Ni on Zn's site in CdZn3O4 (space group Pmn21) (site 2a at 0 0.82 0.5, in the growth that favours it most) was studied in r2SCAN with HSE06 band edges (remark: further charges may be stable), where its formation energy in the +1 charge state with the Fermi level at the valence band maximum equals -0.76 eV and its formation energy in the 0 charge state with the Fermi level at the valence band maximum equals 0.66 eV.
Within r2SCAN with HSE06 band edges, a substitutional Cl impurity at the O site in tetragonal SrTiO₃ (4a (0, 0, 0.25), allowed μ_i giving the lowest defect ΔH_f) (remark: further charges may be stable; By its imaginary polar vibration the perfect crystal would distort at 0 K, and these numbers are for the undistorted form) is found to have a formation energy in the 0 charge state with the Fermi level at the valence band maximum of 2.64 eV.
Within r2SCAN with HSE06 band edges, a Mg vacancy in MgGeTeO₆ (space group #163) (atomic chemical potentials pinned by the products of host decomposition) is found to have a formation energy in the +2 charge state with the Fermi level at the valence band maximum of 3.55 eV, a formation energy in the -1 charge state with the Fermi level at the valence band maximum of 7.08 eV and a formation energy in the -2 charge state with the Fermi level at the valence band maximum of 8.81 eV.
Within r2SCAN with HSE06 band edges, antisite P on the As sublattice in Be₂Si₂As₃P (space group #5) (Wyckoff 4c, x = 0.25, y = 0.26, z = 0.77, in the chemical potential limit that most favors the defect) is found to have a formation energy in the 0 charge state with the Fermi level at the valence band maximum of 0.03 eV.
A substitutional N impurity at the O site in CrVO4-type InPO₄ (Wyckoff site 8g, x = 0.24, y = 0.47, z = 0.25, growth conditions minimizing the defect's E_form) was studied in r2SCAN with HSE06 band edges, where its formation energy in the 0 charge state with the Fermi level at the valence band maximum equals 2.36 eV and its formation energy in the -1 charge state with the Fermi level at the valence band maximum equals 4.69 eV.
An O vacancy in ScGeSbO₆ (space group #102) (Wyckoff 4c, x = 0.21, y = 0.21, z = 0.83, in the chemical potential limit that most favors the defect) was studied in r2SCAN with HSE06 band edges (remark: further charges may be stable), where its formation energy in the +2 charge state with the Fermi level at the valence band maximum equals -2.21 eV, its formation energy in the +1 charge state with the Fermi level at the valence band maximum equals -0.22 eV and its formation energy in the 0 charge state with the Fermi level at the valence band maximum equals 1.82 eV.
Within r2SCAN with HSE06 band edges, a substitutional Cl impurity at the O site in Lu₂SiO₅ (space group #14) (at (0.29, 0.06, 0.3), Wyckoff 4e, for the growth condition that minimizes the defect's E_f) is found to have a formation energy in the +1 charge state with the Fermi level at the valence band maximum of -1.11 eV, a formation energy in the 0 charge state with the Fermi level at the valence band maximum of 4.24 eV and a formation energy in the -1 charge state with the Fermi level at the valence band maximum of 8.71 eV.
Within r2SCAN with HSE06 band edges, a substitutional Al impurity at the Zn site in RbZn₂(HPO₄)(PO₄) (space group #2) (Wyckoff 2i, x = 0.11, y = 0.12, z = 0.77, growth conditions giving the defect its lowest formation energy) is found to have a formation energy in the +1 charge state with the Fermi level at the valence band maximum of -2.51 eV and a formation energy in the -1 charge state with the Fermi level at the valence band maximum of 7.82 eV.
Interstitial H in sulvanite-type Cu3TaS4 (space group P-43m) (in the growth that favours it most) was studied in r2SCAN with HSE06 band edges, where its formation energy in the +1 charge state with the Fermi level at the valence band maximum equals 0.77 eV, its formation energy in the 0 charge state with the Fermi level at the valence band maximum equals 2.19 eV and its formation energy in the -1 charge state with the Fermi level at the valence band maximum equals 3.96 eV.
Al on Zn's site in Ag2CdZn3Ga2S8 (space group P1) (site 1a at 0.99 0.5 0.76, in the growth that favours it most) was studied in r2SCAN with HSE06 band edges, where its formation energy in the +1 charge state with the Fermi level at the valence band maximum equals -1.23 eV, its formation energy in the 0 charge state with the Fermi level at the valence band maximum equals 1.40 eV and its formation energy in the -1 charge state with the Fermi level at the valence band maximum equals 4.65 eV.
A substitutional Co impurity at the Ca site in CaAu₂O₄ (space group #88) (atomic chemical potentials pinned by the products of host decomposition) was studied in r2SCAN with HSE06 band edges, where its formation energy in the +1 charge state with the Fermi level at the valence band maximum equals 1.79 eV and its formation energy in the 0 charge state with the Fermi level at the valence band maximum equals 2.86 eV.
S vacancy in Cu3AsS4 (space group I-42m) (in the growth that favours it most) was studied in r2SCAN with HSE06 band edges (remark: further charges may be stable), where its formation energy in the 0 charge state with the Fermi level at the valence band maximum equals 0.92 eV.
Within r2SCAN with HSE06 band edges, a substitutional N impurity at the O site in palmierite (K₂Pb(SO₄)₂) (Wyckoff 6c, x = 0, y = 0, z = 0.33, in the chemical potential limit that most favors the defect) is found to have a formation energy in the +3 charge state with the Fermi level at the valence band maximum of 0.63 eV, a formation energy in the +2 charge state with the Fermi level at the valence band maximum of 0.59 eV, a formation energy in the +1 charge state with the Fermi level at the valence band maximum of 2.12 eV, a formation energy in the 0 charge state with the Fermi level at the valence band maximum of 3.72 eV and a formation energy in the -1 charge state with the Fermi level at the valence band maximum of 5.82 eV.
Within r2SCAN with HSE06 band edges, a Cu vacancy in Er₃CuSnS₇ (space group #173) (in the growth environment that most promotes this defect) is found to have a formation energy in the +1 charge state with the Fermi level at the valence band maximum of 0.84 eV and a formation energy in the -1 charge state with the Fermi level at the valence band maximum of 1.65 eV.
A substitutional O impurity at the Sb site in Ga₄SnSb₂Se (space group #121) (in the growth environment that most promotes this defect) was studied in r2SCAN+rVV10 with HSE06 band edges, where its formation energy in the +1 charge state with the Fermi level at the valence band maximum equals 1.95 eV and its formation energy in the -1 charge state with the Fermi level at the valence band maximum equals 2.25 eV.
H in an interstitial position in InGa₃N₄ (space group #156) (in the growth environment that most promotes this defect) was studied in r2SCAN with HSE06 band edges, where its formation energy in the +1 charge state with the Fermi level at the valence band maximum equals 0.04 eV, its formation energy in the 0 charge state with the Fermi level at the valence band maximum equals 1.89 eV and its formation energy in the -1 charge state with the Fermi level at the valence band maximum equals 4.36 eV.
Within r2SCAN with HSE06 band edges, a Hf vacancy in Hf₂RuPdBi₂ (space group #122) (in the growth environment that most promotes this defect) (remark: further charges may be stable) is found to have a formation energy in the +2 charge state with the Fermi level at the valence band maximum of 3.49 eV, a formation energy in the +1 charge state with the Fermi level at the valence band maximum of 3.18 eV, a formation energy in the 0 charge state with the Fermi level at the valence band maximum of 2.70 eV, a formation energy in the -1 charge state with the Fermi level at the valence band maximum of 2.79 eV, a formation energy in the -2 charge state with the Fermi level at the valence band maximum of 3.01 eV and a formation energy in the -3 charge state with the Fermi level at the valence band maximum of 3.35 eV.
A substitutional Nb impurity at the Hf site in Hf₃ZrS₈ (space group #166) (in the growth environment that most promotes this defect) was studied in r2SCAN+rVV10 with HSE06 band edges, where its formation energy in the +1 charge state with the Fermi level at the valence band maximum equals -0.33 eV, its formation energy in the 0 charge state with the Fermi level at the valence band maximum equals 0.74 eV, its formation energy in the -1 charge state with the Fermi level at the valence band maximum equals 2.31 eV, its formation energy in the -2 charge state with the Fermi level at the valence band maximum equals 4.18 eV and its formation energy in the -3 charge state with the Fermi level at the valence band maximum equals 6.68 eV.
Within r2SCAN with HSE06 band edges, a Pt vacancy in Zr₂Pt₂GaBi (space group #122) (in the growth environment that most promotes this defect) (remark: further charges may be stable) is found to have a formation energy in the +2 charge state with the Fermi level at the valence band maximum of 1.88 eV, a formation energy in the +1 charge state with the Fermi level at the valence band maximum of 1.64 eV, a formation energy in the 0 charge state with the Fermi level at the valence band maximum of 1.57 eV and a formation energy in the -4 charge state with the Fermi level at the valence band maximum of 6.85 eV.
N on O's site in SrY2Si3O10 (space group P-1) (site 2i at 0.24 0.89 0.49, in the growth that favours it most) was studied in r2SCAN with HSE06 band edges, where its formation energy in the 0 charge state with the Fermi level at the valence band maximum equals 2.14 eV and its formation energy in the -1 charge state with the Fermi level at the valence band maximum equals 4.83 eV.
Within r2SCAN with HSE06 band edges, Rb vacancy in RbBiCr4O14 (space group P21/c) (in equilibrium with the phases into which the crystal would decompose) (remark: further charges may be stable) is found to have a formation energy in the +1 charge state with the Fermi level at the valence band maximum of 0.85 eV and a formation energy in the -1 charge state with the Fermi level at the valence band maximum of 2.56 eV.
A substitutional Cl impurity at the S site in Y₄N₂S₃ (space group #58) (Wyckoff site 4g, x = 0.3, y = 0.8, z = 0, growth conditions minimizing the defect's E_form) was studied in r2SCAN with HSE06 band edges (remark: further charges may be stable), where its formation energy in the +1 charge state with the Fermi level at the valence band maximum equals -1.72 eV.
Mg on Al's site in Sr5CaAl2O8F2 (space group Fmm2) (in the growth that favours it most) was studied in r2SCAN with HSE06 band edges (remark: further charges may be stable), where its formation energy in the 0 charge state with the Fermi level at the valence band maximum equals 1.77 eV and its formation energy in the -1 charge state with the Fermi level at the valence band maximum equals 3.19 eV.
Within r2SCAN with HSE06 band edges, a substitutional F impurity at the O site in brownmillerite Sr₂ScGaO₅ (Wyckoff 8c, x = 0.01, y = 0.75, z = 0.25, in the chemical potential limit that most favors the defect) is found to have a formation energy in the +1 charge state with the Fermi level at the valence band maximum of -2.43 eV and a formation energy in the -1 charge state with the Fermi level at the valence band maximum of 5.76 eV.